{"formula": "Sc2CoNi3Si4", "sg": "P-4m2", "xc": "r²SCAN", "net magnetic moment [μB per atom]": 0.00}